First-principles data

At the anisotropic Eliashberg theory in r2SCAN level, SrPd₂Ge (space group R3̄m, #166) shows an anisotropic Migdal–Eliashberg critical temperature T_c calculated with r²SCAN of 1.2 K.